First-principles data

- Sr5Nb2O10 (space group C2): r²SCAN unit-cell volume (34 atoms) 501.8 Å³, volume per atom 14.76 Å³
- InSn (space group No. 187): PBEsol unit-cell volume 156.8 Å³, number of atoms in the cell 6
- KSnF5 (space group C2221): PBE unit-cell volume 535.4 Å³, number of atoms in the cell 28
- K2MgSe2 (space group Ibam): r2SCAN+rVV10 unit-cell volume (20 atoms) 607.4 Å³
- CaGe3O4 (space group No. 190): r²SCAN unit-cell volume 234.1 Å³, number of formula units Z 2
- Cd2HgS2Se (space group No. 36): PBEsol unit-cell volume (24 atoms) 624.1 Å³, volume per atom 26.01 Å³
- C4H10F4PbS2 (space group P21/c): LDA unit-cell volume 816.6 Å³, number of formula units Z 4, volume per atom 9.721 Å³
- ordered Sr0.5Ca0.5SnO3 (space group No. 123): MACE-MPA-0 (machine-learned potential) unit-cell volume (10 atoms) 136.7 Å³, volume per atom 13.67 Å³
- B2PAs (space group No. 115): PBEsol unit-cell volume 50.17 Å³, number of atoms in the cell 4, volume per atom 12.54 Å³
- ZnAlON (space group No. 156): r²SCAN unit-cell volume (4 atoms) 43.84 Å³, volume per atom 10.96 Å³
- Ge9As (space group No. 160): r2SCAN+rVV10 unit-cell volume (hexagonal axes, Z = 6) 1354 Å³
- RbTl3PbS3 (space group No. 11): r2SCAN+rVV10 unit-cell volume (16 atoms) 487.4 Å³
- Sn2TeI2 (space group No. 166): HSE06+D3 unit-cell volume (hexagonal axes, Z = 3) 531.9 Å³
- Ta2MoGa (space group Fm-3m): PET-OMat-S (machine-learned potential) unit-cell volume (16 atoms) 269.1 Å³
- Zr6FeCd5 (space group No. 71): r²SCAN unit-cell volume (24 atoms) 495.2 Å³
- TiNb2 (space group No. 194): rMS-RPBEl unit-cell volume 222.0 Å³, number of formula units Z 4
- Al2SnO4 (space group R3): HSE06 unit-cell volume (hexagonal axes) 314.8 Å³, number of formula units Z 3
- PtCo4Pd (space group No. 10): HSE06 unit-cell volume (Z = 1) 81.62 Å³
- Cs3AuSn4 (space group No. 59): r²SCAN unit-cell volume 701.8 Å³, number of atoms in the cell 16
- Cu2Sc2SeSTe2 (space group No. 5): PBEsol unit-cell volume 336.4 Å³, number of formula units Z 2
- PuHSe (space group No. 187): r²SCAN unit-cell volume 53.37 Å³, number of atoms in the cell 3
- MoRuAl (space group No. 107): PET-OMat-S (machine-learned potential) unit-cell volume 86.46 Å³, number of formula units Z 2, volume per atom 14.41 Å³
- Pb2SnO3 (space group No. 11): rev-vdW-DF2 unit-cell volume 235.8 Å³, number of atoms in the cell 12
- LiAg2 (space group No. 191): PBEsol unit-cell volume (3 atoms) 50.78 Å³